Computed values

At the PBEsol level, Y4CSeS2 (P2/m) shows a volume of the unit cell of 160.9 Å³, a number of formula units Z of 1 and a volume per atom of 20.12 Å³. According to rev-vdW-DF2, Hf2AsS2 (R-3m) has a volume of the unit cell (hexagonal axes, Z = 3) of 317.7 Å³. At the MACE-MPA-0 (machine-learned potential) level, beta-cristobalite-type GeO2 (I-42d) shows a volume of the unit cell of 205.2 Å³ and a number of atoms in the cell of 12. According to r²SCAN+rVV10, monoclinic FeMnSe4 (C2/m) has a volume of the unit cell (12 atoms) of 241.9 Å³.